Simulation summary

Ti2Ni3Cu3 (space group Pmm2) by DFT (r2SCAN) → conventional cell volume 95.92 Å³, number of atoms in the cell 8, volume per atom 11.99 Å³
ScTa2Ga4 (space group I4/mmm) by MS2 → unit cell volume (14 atoms) 237.7 Å³
BaSrCeFeO6 (space group F-43m) by TM → cell volume (Z = 4) 548.7 Å³
Fe8Co (space group I4/mmm) by GAM → volume of the conventional unit cell 217.6 Å³, number of atoms in the cell 18
Y12Ni2Cu2Zn3 (space group Immm) by r²SCAN+rVV10 → conventional cell volume (Z = 2) 938.2 Å³
Hf6MoSi (space group Pm-3) by DFT (PBEsol) → volume of the conventional unit cell 153.5 Å³, number of formula units Z 1
Ti2TaAl3 (space group P4/mmm) by DFT (PBEsol) → conventional cell volume 96.08 Å³, number of formula units Z 1
CdTe (space group P63/mmc) by DFT (PBE) → unit cell volume 116.3 Å³, number of formula units Z 2
ScIn2AlO6 (space group R3) by DFT (PBEsol) → conventional cell volume (hexagonal axes) 338.8 Å³, number of formula units Z 3
Ag5Co (space group P4/mmm) by DFT (PBEsol) → cell volume 93.93 Å³, number of formula units Z 1
YSc2Cu2 (space group P4/mbm) by DFT (r2SCAN) → cell volume (10 atoms) 203.2 Å³, volume per atom 20.32 Å³
Sc2NiTl (space group P4/mmm) by MS0 → unit cell volume (Z = 1) 76.82 Å³
CaCoNiAs2 (space group I-4m2) by PET-OMat-S (machine-learned potential) → unit cell volume 166.1 Å³, number of formula units Z 2
MgSnSb2 (space group R3m) by DFT (PBEsol) → conventional cell volume (hexagonal axes) 409.6 Å³, number of atoms in the cell 12, volume per atom 34.13 Å³
SrZrO3 (space group Amm2) by DFT-LDA → cell volume 138.3 Å³, number of atoms in the cell 10, volume per atom 13.83 Å³
beta-quartz GeO2 by SevenNet-0+D3(BJ) (machine-learned potential) → unit cell volume (9 atoms) 148.8 Å³, volume per atom 16.54 Å³
Rb2ZnSiTe4 (space group C2) by DFT (r2SCAN) → cell volume (Z = 2) 614.6 Å³, volume per atom 38.41 Å³
SiGe (space group Pnma) by DFT (PBE) → unit cell volume (8 atoms) 176.3 Å³
Ta2NbW2Mo4 (space group C2/m) by DFT (PBEsol) → cell volume (Z = 2) 289.2 Å³
BaAg2O2 (space group P-3m1) by DFT (PBE) → unit cell volume 90.35 Å³, number of atoms in the cell 5
β-Bi2O3 by MACE-MPA-0+D3(BJ) (machine-learned potential) → conventional cell volume 347.2 Å³, number of formula units Z 4
ZrTaW2Si8 (space group C222) by DFT (PBEsol) → volume of the conventional unit cell (Z = 2) 343.1 Å³
Ba3Zn2As2O2 (space group R-3m) by DFT (r2SCAN) → unit-cell volume (hexagonal axes, 27 atoms) 614.0 Å³
CrMo2Si2C5 (space group P3m1) by DFT (PBEsol) → volume of the conventional unit cell 112.0 Å³, number of formula units Z 1